Tl2IBr (space group P4/mmm) by r²SCAN+rVV10 -> electron density-of-states effective mass 0.53 m_0, conduction-band effective DOS at 300 K 9.8e+18 per cm³, energy of the next conduction band above the lowest one 0.41 eV, valence-band hole effective mass 0.36 m_0, density-of-states mass m_d* for holes 0.61 m_0, effective density of states at the valence band edge at 300 K 1.2e+19 per cm³
AsFeTi (space group P-62m, hexagonal) by DFT (r2SCAN) -> theoretical density 7.11 g cm⁻³, energy above the convex hull of competing phases 28 meV/atom, atomisation energy per atom 4.75 eV per atom, total density of states (TDOS) at E_F 0.48 per eV per atom